DFT results

Q: What does r²SCAN+rVV10 give for a random solid solution of Sc2Te1.5S1.5 in Fddd?
A: The alloy mixing energy E_mix is 54.4 meV/atom, the interaction parameter Ω is 0.363 eV per shared site, the density is 4.33 g/cm³ and the relative excess volume V^E/V_Vegard is 0.5 %.